At the hybrid DFT (HSE06) level, orthorhombic CoB (cobalt monoboride) in Pnma ((010) biaxial strain, ε = +1.5%) shows an E(ε) − E(0) of 5.770 meV atom⁻¹ and an average in-plane normal stress (+ tensile, − compressive) of 8.093 GPa.

At the r2SCAN+rVV10 level, trigonal TcTlKBr6 in P-31c shows an energy above the convex hull of 90 meV atom⁻¹, an E_coh of 3.04 eV/atom, a crystallographic density D_x of 4.40 g/cc and a formation energy with SOC of -0.932 eV/atom.